DFT results

Q: What does r2SCAN give for In2Ga2Sb3As (P3m1)?
A: The min. optical phonon freq. at Γ (imag. as negative) is 31.69 cm^-1.

Task: estimate the PBEsol result for LiYPdSi (F-43m).
Answer: min. optical phonon freq. at Γ (imag. as negative) 160.6 cm^-1 and birefringence Δn (n$_e$ − n$_o$) 0.000

Q: What does PET-MAD-S 1.6 (machine-learned potential) give for WPd$_2$ (Immm) (+1% isotropic strain within the (001) plane)?
A: The min. optical phonon freq. at Γ (imag. as negative) is 112.7 cm^-1.

Q: What does PET-OMat-S (machine-learned potential) give for Sc$_2$NbSb (P4/mmm)?
A: The min. optical phonon freq. at Γ (imag. as negative) is 124.5 cm^-1.

Task: estimate the PBEsol result for Zr3Sn (Cmcm).
Answer: min. optical phonon freq. at Γ (imag. as negative) 75.54 cm^-1

Q: What does HSE06 give for SrCaAuSb (F-43m) (-0.75% uniaxial strain along [100])?
A: The min. optical phonon freq. at Γ (imag. as negative) is 45.25 cm^-1.

Q: What does PET-MAD-S 1.6 (machine-learned potential) give for BaPdP (P6$_3$/mmc)?
A: The min. optical phonon freq. at Γ (imag. as negative) is 69.66 cm^-1.

Q: What does PBEsol give for Rh$_3$Zn$_2$Sb (P-3m1)?
A: The min. optical phonon freq. at Γ (imag. as negative) is 111.0 cm^-1, the 300 K lattice-scattering resistivity in the basal plane is 20.47 μΩ cm, the phonon-induced electrical resistivity in the c direction at room temperature is 17.73 μΩ cm, the dimensionless electron–phonon coupling λ$_{el}$-ph is 0.337 and the electron mean free path (EMFP) at room temperature is 10.05 nm.

Q: What does r2SCAN give for Ca$_3$PN$_3$ (P4/mmm) (lattice parameters set to Ca$_3$BN$_3$ values)?
A: The min. optical phonon freq. at Γ (imag. as negative) is -546.5 cm^-1.

Q: What does PBEsol give for In$_3$Ga$_3$Sb$_2$P$_4$ (Cm) (-1.6% isotropic strain within the (001) plane)?
A: The min. optical phonon freq. at Γ (imag. as negative) is 24.93 cm^-1.

Task: estimate the PET-OMat-S (machine-learned potential) result for SrCoS2O8 (C2/m) (on the lattice of BaCoS2O8).
Answer: min. optical phonon freq. at Γ (imag. as negative) -33.17 cm^-1

Q: What does r2SCAN give for Zr$_6$ScGa$_2$C$_3$ (C2/m)?
A: The min. optical phonon freq. at Γ (imag. as negative) is -96.37 cm^-1.

Q: What does r2SCAN give for kesterite-type copper zinc tin selenide (-2% [001] uniaxial strain)?
A: The min. optical phonon freq. at Γ (imag. as negative) is 59.65 cm^-1, the average lattice thermal conductivity at room temperature is 6.949 W/mK, the κ$_{lat}$ ⊥ c at room temperature is 6.889 W/mK, the lattice thermal conductivity parallel to c (300 K) is 7.067 W/mK and the isotopically pure lattice thermal conductivity κ$_{pure}$ at room temperature, averaged over x, y and z is 7.019 W/mK.
Experiment gives unstrained Cu2ZnSnSe4 (I-4) a thermal conductivity of 3.2 W/(m K).

Task: estimate the r2SCAN+D3(BJ) result for PN$_2$F$_5$ (P1) (remark: doubtful).
Answer: min. optical phonon freq. at Γ (imag. as negative) 34.72 cm^-1, mean electronic dielectric constant ε$_∞$ 1.677 and isotropically averaged refractive index n(λ → ∞) 1.295

Q: What does r2SCAN give for ScIrGa$_2$ (Cmcm)?
A: The min. optical phonon freq. at Γ (imag. as negative) is 69.19 cm^-1.

Task: estimate the r2SCAN result for Ga$_2$SiSe (I-42d) (-1% isotropic strain within the (100) plane).
Answer: min. optical phonon freq. at Γ (imag. as negative) 72.75 cm^-1, mean electronic dielectric constant ε$_∞$ 11.01 and isotropically averaged refractive index n(λ → ∞) 3.318

Task: estimate the PBEsol result for Hf$_4$ZnAlC$_2$ (P-6m2).
Answer: min. optical phonon freq. at Γ (imag. as negative) 44.44 cm^-1

Q: What does r2SCAN give for MnFe$_2$Al (Fm-3m) (remark: not the ground state)?
A: The min. optical phonon freq. at Γ (imag. as negative) is 157.7 cm^-1.

Q: What does HSEsol give for TaMo$_4$ (I4/m) (+3.6% isotropic strain within the (001) plane)?
A: The min. optical phonon freq. at Γ (imag. as negative) is 146.5 cm^-1.

Q: What does HSE06 give for LaMn$_2$Ga$_2$ (I4/mmm) (remark: not the ground state)?
A: The min. optical phonon freq. at Γ (imag. as negative) is 103.2 cm^-1.

Q: What does PBEsol give for BaO$_3$ (Aea2)?
A: The min. optical phonon freq. at Γ (imag. as negative) is 50.53 cm^-1, the mean electronic dielectric constant ε$_∞$ is 3.249 and the isotropically averaged refractive index n(λ → ∞) is 1.803.

Q: What does HSE06 give for Cu$_2$ZnSiS$_2$Se$_2$ (Fmm2) (-3% equibiaxial strain in (001), other strain components zero)?
A: The min. optical phonon freq. at Γ (imag. as negative) is 67.36 cm^-1.

Q: What does GFN1-xTB (tight binding) give for 6H-SiC (P63mc)?
A: The min. optical phonon freq. at Γ (imag. as negative) is 123.2 cm^-1.

Q: What does MACE-MPA-0 (machine-learned potential) give for AgAlSO$_5$ (C2/c)?
A: The min. optical phonon freq. at Γ (imag. as negative) is -115.5 cm^-1.